DFT results

compound & symmetry & method & remark & result \\
\hline
SbS & #164 & r2SCAN + spin-orbit coupling & The undoped crystal's own electrons and holes change the coefficient by 10 μV/K or more up to 10²⁰ per cm³ at 300 K, up to 10²⁰ at 600 K and up to 10²⁰ at 900 K, and the second set's often at heavier doping and lower temperature too. Those values, of which some even have their sign reversed, hang on the gap, and on giving electrons and holes the same relaxation time. r2SCAN usually makes a gap too narrow. HSE06 gives these bands a gap of 0.05 eV & intrinsic a-axis thermopower at 300 K -57 μV/K; intrinsic a-axis thermopower at 600 K -30 μV/K; intrinsic a-axis thermopower at 900 K -22 μV/K \\
Ge3Se2S & C2/m & HSE06 + spin-orbit coupling & - & undoped Seebeck coefficient along the best-conducting direction at 300 K 196 μV/K; undoped Seebeck coefficient along the best-conducting direction at 600 K 112 μV/K; undoped Seebeck coefficient along the best-conducting direction at 900 K 82 μV/K; S (undoped, second-best conducting axis, 300 K) 193 μV/K; S (undoped, second-best conducting axis, 600 K) 111 μV/K; S (undoped, second-best conducting axis, 900 K) 76 μV/K \\
Sb2SiTe4 & R-3m & r2SCAN + spin-orbit coupling & The undoped crystal's own electrons and holes change the coefficient by 10 μV/K or more up to 10¹⁸ per cm³ at 300 K, up to 10¹⁹ at 600 K and up to 10²⁰ at 900 K, and the second set's often at heavier doping and lower temperature too. Those values hang on the gap, and on giving electrons and holes the same relaxation time. r2SCAN usually makes a gap too narrow. HSE06 gives these bands a gap of 0.13 eV & intrinsic S at 300 K 52 μV/K; intrinsic S at 600 K 71 μV/K \\
ordered Mg0.5Zn0.5Te & #156 & r2SCAN + spin-orbit coupling & - & intrinsic a-axis thermopower at 900 K -641 μV/K; undoped c-axis Seebeck coefficient at 900 K -550 μV/K \\
La3Ge3Cl2 & #12 & r2SCAN + spin-orbit coupling & The undoped crystal's own electrons and holes change the coefficient by 10 μV/K or more up to 10²¹ per cm³ at 300 K, up to 10²¹ at 600 K and up to 10²¹ at 900 K, and the second set's often at heavier doping and lower temperature too. Those values, of which some even have their sign reversed, hang on the overlap, and on giving electrons and holes the same relaxation time. r2SCAN can close a real gap. HSE06 gives these bands no gap & undoped Seebeck coefficient along the third-best conducting direction at 300 K 2 μV/K; undoped Seebeck coefficient along the third-best conducting direction at 600 K 1 μV/K; undoped Seebeck coefficient along the third-best conducting direction at 900 K -1 μV/K \\
GaSiS3 & P-31m & r2SCAN + spin-orbit coupling & - & intrinsic a-axis thermopower at 900 K -535 μV/K; undoped c-axis Seebeck coefficient at 900 K 37 μV/K \\
ordered InTe0.5Se0.5 & #187 & r2SCAN + spin-orbit coupling & The undoped crystal's own electrons and holes change the coefficient by 10 μV/K or more up to 10¹⁸ per cm³ at 600 K and up to 10¹⁹ at 900 K, and the second set's often at heavier doping and lower temperature too. Those values, of which some even have their sign reversed, hang on the gap, and on giving electrons and holes the same relaxation time. r2SCAN usually makes a gap too narrow. HSE06 gives these bands a gap of 0.59 eV & intrinsic a-axis thermopower at 300 K -497 μV/K; intrinsic a-axis thermopower at 600 K -276 μV/K; intrinsic a-axis thermopower at 900 K -200 μV/K \\
TaNiB2 & #62 & HSE06 + spin-orbit coupling & - & intrinsic a-axis thermopower at 300 K 0 μV/K; intrinsic a-axis thermopower at 600 K 1 μV/K; intrinsic a-axis thermopower at 900 K 1 μV/K; undoped thermopower at 300 K with ∇T along b 5 μV/K; undoped thermopower at 600 K with ∇T along b 11 μV/K; undoped thermopower at 900 K with ∇T along b 16 μV/K \\
epsilon-TaN & #189 & r2SCAN + spin-orbit coupling & The undoped crystal's own electrons and holes change the coefficient by 10 μV/K or more up to 10²⁰ per cm³ at 300 K, up to 10²¹ at 600 K and up to 10²¹ at 900 K, and the second set's often at heavier doping and lower temperature too. Those values, of which some even have their sign reversed, hang on the overlap, and on giving electrons and holes the same relaxation time. r2SCAN can close a real gap. HSE06 gives these bands no gap & intrinsic a-axis thermopower at 300 K 0 μV/K; intrinsic a-axis thermopower at 600 K 0 μV/K; intrinsic a-axis thermopower at 900 K 0 μV/K; undoped c-axis Seebeck coefficient at 300 K -3 μV/K; undoped c-axis Seebeck coefficient at 600 K -6 μV/K; undoped c-axis Seebeck coefficient at 900 K -9 μV/K \\
orthorhombic Ru2Ge3 & - & r2SCAN + spin-orbit coupling & The undoped crystal's own electrons and holes change the coefficient by 10 μV/K or more up to 10¹⁸ per cm³ at 600 K and up to 10¹⁹ at 900 K, and the second set's often at heavier doping and lower temperature too. Those values hang on the gap, and on giving electrons and holes the same relaxation time. In the DFT code and without spin-orbit coupling, HSE06 gives these bands a gap of 0.87 eV & intrinsic a-axis thermopower at 300 K 696 μV/K; intrinsic a-axis thermopower at 600 K 356 μV/K; intrinsic a-axis thermopower at 900 K 240 μV/K; undoped thermopower at 300 K with ∇T along b 900 μV/K; undoped thermopower at 600 K with ∇T along b 482 μV/K; undoped thermopower at 900 K with ∇T along b 341 μV/K \\
AlSiS & #166 & HSE06 + spin-orbit coupling & - & intrinsic a-axis thermopower at 900 K 237 μV/K; undoped c-axis Seebeck coefficient at 900 K -1028 μV/K \\
ordered In0.875Al0.125As & #216 & HSE06 + spin-orbit coupling & - & intrinsic S at 600 K -409 μV/K; intrinsic S at 900 K -262 μV/K \\
BaAu2GeTe4 & I222 & r2SCAN + spin-orbit coupling & The undoped crystal's own electrons and holes change the coefficient by 10 μV/K or more up to 10¹⁹ per cm³ at 300 K, up to 10²⁰ at 600 K and up to 10²⁰ at 900 K, and the second set's often at heavier doping and lower temperature too. Those values hang on the overlap, and on giving electrons and holes the same relaxation time. r2SCAN can close a real gap. HSE06 gives these bands a gap of 0.11 eV & intrinsic a-axis thermopower at 300 K -29 μV/K; intrinsic a-axis thermopower at 600 K -60 μV/K; intrinsic a-axis thermopower at 900 K -66 μV/K; undoped thermopower at 300 K with ∇T along b 41 μV/K; undoped thermopower at 600 K with ∇T along b 66 μV/K; undoped thermopower at 900 K with ∇T along b 67 μV/K \\
W2MoTe4Se2 & #156 & HSE06 + spin-orbit coupling & - & intrinsic S at 300 K -191 μV/K; intrinsic S at 600 K -130 μV/K; intrinsic S at 900 K -123 μV/K \\
Pd5InAs & #123 & r2SCAN + spin-orbit coupling & The undoped crystal's own electrons and holes change the coefficient by 10 μV/K or more up to 10²⁰ per cm³ at 300 K, up to 10²¹ at 600 K and up to 10²¹ at 900 K, and the second set's often at heavier doping and lower temperature too. Those values, of which some even have their sign reversed, hang on the overlap, and on giving electrons and holes the same relaxation time. r2SCAN can close a real gap & intrinsic a-axis thermopower at 300 K -2 μV/K; intrinsic a-axis thermopower at 600 K -1 μV/K; intrinsic a-axis thermopower at 900 K 0 μV/K; undoped c-axis Seebeck coefficient at 300 K -2 μV/K; undoped c-axis Seebeck coefficient at 600 K -1 μV/K; undoped c-axis Seebeck coefficient at 900 K 0 μV/K \\
YSc5N6 & #12 & r2SCAN + spin-orbit coupling & The undoped crystal's own electrons and holes change the coefficient by 10 μV/K or more up to 10¹⁹ per cm³ at 600 K and up to 10²⁰ at 900 K, and the second set's often at heavier doping and lower temperature too. Those values, of which some even have their sign reversed, hang on the gap, and on giving electrons and holes the same relaxation time. r2SCAN usually makes a gap too narrow. HSE06 gives these bands a gap of 0.94 eV & undoped Seebeck coefficient along the third-best conducting direction at 300 K -187 μV/K; undoped Seebeck coefficient along the third-best conducting direction at 600 K -119 μV/K; undoped Seebeck coefficient along the third-best conducting direction at 900 K -91 μV/K \\
MgZrN2 & Pnma & r2SCAN + spin-orbit coupling & - & intrinsic a-axis thermopower at 900 K -395 μV/K; undoped thermopower at 900 K with ∇T along b 295 μV/K \\
TaS5 & #11 & HSE06 + spin-orbit coupling & - & intrinsic S at 300 K -7 μV/K; intrinsic S at 600 K -12 μV/K; intrinsic S at 900 K -15 μV/K \\
MgOs3B4 & Cmcm & HSE06 + spin-orbit coupling & - & intrinsic S at 300 K -1 μV/K; intrinsic S at 600 K -3 μV/K; intrinsic S at 900 K -3 μV/K \\
Ba2InSbS5 & #36 & HSE06 + spin-orbit coupling & - & intrinsic a-axis thermopower at 900 K -475 μV/K; undoped c-axis Seebeck coefficient at 900 K 934 μV/K \\
YRh3Si2 & #74 & r2SCAN + spin-orbit coupling & The undoped crystal's own electrons and holes change the coefficient by 10 μV/K or more up to 10²¹ per cm³ at 300 K, up to 10²¹ at 600 K and up to 10²¹ at 900 K, and the second set's often at heavier doping and lower temperature too. Those values hang on the overlap, and on giving electrons and holes the same relaxation time & undoped c-axis Seebeck coefficient at 300 K 2 μV/K; undoped c-axis Seebeck coefficient at 600 K -4 μV/K; undoped c-axis Seebeck coefficient at 900 K -17 μV/K \\
ordered Hg0.5Cd0.5Te & #156 & HSE06 + spin-orbit coupling & - & intrinsic S at 300 K -475 μV/K; intrinsic S at 600 K -247 μV/K; intrinsic S at 900 K -171 μV/K \\
Ca3As2P & #189 & r2SCAN + spin-orbit coupling & The undoped crystal's own electrons and holes change the coefficient by 10 μV/K or more up to 10¹⁹ per cm³ at 300 K, up to 10²⁰ at 600 K and up to 10²⁰ at 900 K, and the second set's often at heavier doping and lower temperature too. Those values, of which some even have their sign reversed, hang on the gap, and on giving electrons and holes the same relaxation time. r2SCAN usually makes a gap too narrow. HSE06 gives these bands a gap of 0.37 eV & intrinsic a-axis thermopower at 300 K 216 μV/K; intrinsic a-axis thermopower at 600 K 211 μV/K; intrinsic a-axis thermopower at 900 K 219 μV/K; undoped c-axis Seebeck coefficient at 300 K -285 μV/K; undoped c-axis Seebeck coefficient at 600 K -247 μV/K; undoped c-axis Seebeck coefficient at 900 K -225 μV/K \\
BaSrMgP2 & #36 & HSE06 + spin-orbit coupling & - & intrinsic S at 900 K -395 μV/K \\